Task: estimate the r2SCAN result for Fe$_{0.62}$B$_{0.24}$Co$_{0.07}$Hf$_{0.07}$ metallic glass (remark: a learned potential made the glass).
Answer: vibrational entropy at 300 K 3.01 k_B per atom and zero-point energy 49.8 meV/atom

Q: What does r2SCAN give for Rh2Pd3Pt2 in C2/m?
A: The energy above hull is 36 meV/atom, the cohesive energy is 4.93 eV/atom, the states at Fermi level is 1.00 per eV per atom, the unenhanced Sommerfeld coefficient is 16.59 mJ/(mol K²), the density is 14.64 g/cm³ and the formation energy with spin-orbit coupling is 0.007 eV/atom.

Q: What does a learned potential, harmonic, at constant volume, without any electrons' part, on a structure that the potential relaxed and DFT didn't give for Cd$_7$Ag$_4$La in I4$_1$/a, #88 (element: La)?
A: The harmonic heat capacity at 298 K by a learned potential is 293 J/(mol K).

Q: What does r2SCAN give for MgPd in P4/mmm?
A: The energy above hull is 0.0 meV/atom, the cohesive energy is 3.62 eV/atom, the states at Fermi level is 0.34 per eV per atom, the unenhanced Sommerfeld coefficient is 1.58 mJ/(mol K²) and the density is 6.92 g/cm³.

As measured, BaSe (Fm-3m) has a standard entropy of 89.6 J/(mol K) (298 K).
Q: What does PBEsol give for rock-salt BaSe in Fm-3m?
A: The mean linear thermal expansion coefficient at 300 K is 13.91 10⁻⁶/K, the mean Grüneisen parameter at 300 K is 1.456, the heat capacity at constant pressure at 300 K is 49.84 J/(mol K) and the entropy at 298.15 K is 91.24 J/(mol K).

Q: What does r2SCAN give for Ga$_2$AuPdMg$_2$Li$_2$ in P-4m2, #115?
A: The energy above hull is 7 meV/atom, the cohesive energy is 3.00 eV/atom, the states at Fermi level is 0.27 per eV per atom, the unenhanced Sommerfeld coefficient is 5.12 mJ/(mol K²), the density is 6.78 g/cm³ and the formation energy with spin-orbit coupling is -0.541 eV/atom.

Task: estimate the PBEsol+DMFT result for Fe4ZnGaN2 in P-6m2.
Answer: electronic heat capacity coefficient γ 66.728 mJ/(mol K²)

Task: estimate the r2SCAN result for Zn2In in Fd-3m.
Answer: energy above hull 104 meV/atom, cohesive energy 1.68 eV/atom, states at Fermi level 0.34 per eV per atom, unenhanced Sommerfeld coefficient 2.40 mJ/(mol K²) and density 7.53 g/cm³

Q: What does r2SCAN give for Al$_2$ZnSr in Cmcm, #63?
A: The energy above hull is 63 meV/atom, the cohesive energy is 2.87 eV/atom, the states at Fermi level is 0.30 per eV per atom, the unenhanced Sommerfeld coefficient is 2.80 mJ/(mol K²) and the density is 3.78 g/cm³.

Q: What does r2SCAN give for SnNbRu$_2$ in I4/mmm, #139?
A: The energy above hull is 44 meV/atom, the states at Fermi level is 0.49 per eV per atom, the unenhanced Sommerfeld coefficient is 4.64 mJ/(mol K²), the density is 10.66 g/cm³ and the formation energy with spin-orbit coupling is -0.289 eV/atom.

Q: What does PBEsol+DMFT give for Ni$_3$MnS$_4$ in P-43m, #215?
A: The electronic heat capacity coefficient γ is 9.576 mJ/(mol K²).

Task: estimate the r2SCAN result for Co$_5$Fe in Cmmm, #65.
Answer: energy above hull 3 meV/atom, cohesive energy 4.79 eV/atom, states at Fermi level 0.74 per eV per atom, unenhanced Sommerfeld coefficient 10.38 mJ/(mol K²) and density 8.73 g/cm³

Q: What does r2SCAN give for NiPdCuSn in I-4m2?
A: The energy above hull is 53 meV/atom, the cohesive energy is 4.19 eV/atom, the states at Fermi level is 0.42 per eV per atom, the unenhanced Sommerfeld coefficient is 3.92 mJ/(mol K²), the density is 10.17 g/cm³ and the formation energy with spin-orbit coupling is -0.210 eV/atom.

Task: estimate the harmonic phonons (r²SCAN+U, with PBEsol+U's Born charges) result for AlCuF$_5$ in C2/c, #15.
Answer: ratio of the lowest phonon gap's upper edge to its lower (1 if there is no gap) by r2SCAN+U 1, zero-point energy by r2SCAN+U 62.4 meV per atom, vibrational entropy at 298 K by r2SCAN+U 144.9 J/(mol K) and harmonic heat capacity at 298 K by r2SCAN+U 137.2 J/(mol K)

Task: estimate the r²SCAN+rVV10 result for amorphous silicon calcium yttrium oxynitride (Si$_{0.72}$Ca$_{0.17}$Y$_{0.11}$O$_{1.291}$N$_{0.323}$) (remark: a learned potential made the glass).
Answer: vibrational entropy at 300 K 1.79 k_B per atom and zero-point energy 95.2 meV/atom

Task: estimate the r2SCAN result for ZnPd$_6$Zr in P4/mmm, #123.
Answer: energy above hull 9 meV/atom, cohesive energy 4.59 eV/atom, states at Fermi level 0.68 per eV per atom, unenhanced Sommerfeld coefficient 12.80 mJ/(mol K²) and density 10.79 g/cm³